{"compound": "perovskite KZnF3", "space_group": "Pm-3m", "method": "LDA", "lowest optical phonon frequency at Γ (imaginary shown as negative) [1/cm]": 128.9}